First-principles data

La5Ir3 (space group P4/ncc) by r²SCAN (remark: metallic, and in good metals electrons carry most of the heat) -> ratio of bulk to shear moduli (K/G) 4.56, longitudinal acoustic velocity 2.88 km s⁻¹, speed of sound (transverse waves) 1.19 km s⁻¹, Debye sound velocity vD 1.34 km s⁻¹, θ_Debye 133 K, κ_min 0.32 W/(m K)
Ce2SiO4Te (space group Pbcm) by r²SCAN+U -> ratio of bulk to shear moduli (K/G) 2.22, longitudinal acoustic velocity 5.30 km s⁻¹, speed of sound (transverse waves) 2.81 km s⁻¹, Debye sound velocity vD 3.14 km s⁻¹, θ_Debye 367 K, κ_min 0.94 W/(m K)
Sm2O2Te (space group I4/mmm) by r²SCAN -> ratio of bulk to shear moduli (K/G) 2.01, longitudinal acoustic velocity 4.28 km s⁻¹, speed of sound (transverse waves) 2.34 km s⁻¹, Debye sound velocity vD 2.61 km s⁻¹, θ_Debye 284 K, κ_min 0.67 W/(m K)
CoPt12Cu3 (space group P4/mmm) by r²SCAN (remark: metallic, and in good metals electrons carry most of the heat) -> ratio of bulk to shear moduli (K/G) 2.92, longitudinal acoustic velocity 4.38 km s⁻¹, speed of sound (transverse waves) 2.12 km s⁻¹, Debye sound velocity vD 2.38 km s⁻¹, θ_Debye 292 K, κ_min 0.81 W/(m K)
Ti4Pd2Zn5 (space group P2/m) by r²SCAN (remark: metallic, and in good metals electrons carry most of the heat) -> ratio of bulk to shear moduli (K/G) 3.15, longitudinal acoustic velocity 4.88 km s⁻¹, speed of sound (transverse waves) 2.31 km s⁻¹, Debye sound velocity vD 2.60 km s⁻¹, θ_Debye 310 K, κ_min 0.85 W/(m K)
Ni8IrS8 (space group Fm-3m) by r²SCAN (remark: metallic, and in good metals electrons carry most of the heat) -> ratio of bulk to shear moduli (K/G) 2.29, longitudinal acoustic velocity 5.95 km s⁻¹, speed of sound (transverse waves) 3.13 km s⁻¹, Debye sound velocity vD 3.50 km s⁻¹, θ_Debye 426 K, κ_min 1.1 W/(m K)
PtAu2Al6 (space group Immm) by r²SCAN (remark: metallic, and in good metals electrons carry most of the heat) -> ratio of bulk to shear moduli (K/G) 2.88, longitudinal acoustic velocity 4.83 km s⁻¹, speed of sound (transverse waves) 2.35 km s⁻¹, Debye sound velocity vD 2.65 km s⁻¹, θ_Debye 302 K, κ_min 0.78 W/(m K)
Sr2AlO3F (space group P4/nmm) by r²SCAN -> ratio of bulk to shear moduli (K/G) 1.77, longitudinal acoustic velocity 6.50 km s⁻¹, speed of sound (transverse waves) 3.69 km s⁻¹, Debye sound velocity vD 4.11 km s⁻¹, θ_Debye 519 K, κ_min 1.4 W/(m K)